Computed values

CuTlTe2 (P-4m2) by r2SCAN meta-GGA → unit cell volume 126.1 Å³, number of atoms in the cell 4, volume per atom 31.53 Å³
BaZnOSe (P63mc) by GGA-PBEsol → unit cell volume (8 atoms) 178.6 Å³
MnFe2Pb3 (Cmmm) by PET-OMat-S (machine-learned potential) → unit cell volume 260.5 Å³, number of atoms in the cell 12, volume per atom 21.71 Å³
In2Ga3As2Sb3 (Imm2) by GGA-PBEsol → unit cell volume 567.9 Å³, number of formula units Z 2